formula  space group  functional  result
Cs3ICl6  Pbam  r2SCAN+rVV10  E_hull 35 meV/atom; cohesive energy E_c 2.73 eV per atom; D_calc 3.46 g/cm³; formation energy per atom including spin-orbit coupling -1.563 eV per atom
Au₅CuSc₆  Cmmm  r²SCAN  3d orbital population per Sc atom (occupied states) 1.9; band center ε_3d − E_F of occupied Sc states -2.35 eV; 3d orbital population per Cu atom (occupied states) 9.7; band center ε_3d − E_F of occupied Cu states -3.05 eV; 5d orbital population per Au atom (occupied states) 9.6; band center ε_5d − E_F of occupied Au states -5.29 eV
C₁₈H₉BO₃  C2/c  r2SCAN+rVV10  m_h* along b 4.9 m_e; effective hole mass along a direction tilted 30° from the normal to the a–b plane 6.5 m_e; effective mass of holes at an angle of 11° to [101̄] 7.1 m_e
NbSnSe₂  P6₃/mmc  r²SCAN  density of states at the Fermi level with spin-orbit coupling 0.30 per eV per atom